Formula & Space group & System & Functional & Remark & Cleavage energy E$_{cl}$ [J/m2] \\
\hline
VZr$_2$Hf$_2$Se$_{10}$ & C2/m & sheet, 1 layer & r2SCAN+D3(BJ) & - & 0.37 \\
TiHfSe$_2$Te$_2$ & Cm & sheet, 3 layers & r2SCAN+D3(BJ) & - & 0.39 \\
Ga$_2$Se$_5$ & C2/m & sheet, 2 layers & DFT (LDA) & - & 0.21 \\
Ga$_2$In$_6$TeSe$_7$ & Cm & sheet, 2 layers & HSE06+D3 & - & 0.18 \\
Bi$_2$InTe$_4$ & R$\bar{3}$m & sheet, 2 layers & r2SCAN+D3(BJ) & - & 0.34 \\
Bi$_2$STeI$_2$ & Pm & sheet, 3 layers & HSE06+D3 & - & 0.18 \\
PtSnTiS$_6$ & R3 & sheet, 4 layers & rVV10 & - & 0.41 \\
SiBiTe$_3$ & P$\bar{3}$1m & sheet, 2 layers & HSE06+D3 & - & 0.20 \\
LiH$_2$N & C2/c & sheet, 1 layer & PET-OMAD-S+D3(BJ) (machine-learned potential) & - & 0.35 \\
ZrTeS$_4$ & C2/m & sheet, 5 layers & HSE06+D3 & - & 0.23 \\
orthorhombic copper germanate & - & sheet, 2 layers & MACE-MPA-0+D3(BJ) (machine-learned potential) & not the ground state & 0.76 \\
TiGeTe$_6$ & C2/m & sheet, 2 layers & r2SCAN+D3(BJ) & - & 0.37 \\
In$_8$Te$_2$Se$_3$S$_3$ & Cm & sheet, 2 layers & rVV10 & - & 0.34 \\
Hf$_2$S$_3$Se & Pm & sheet, 4 layers & PET-OMat-S+D3(BJ) (machine-learned potential) & - & 0.43 \\
16H polytype of cadmium iodide & P6$_3$mc & sheet, 2 layers & DFT (LDA) & - & 0.12 \\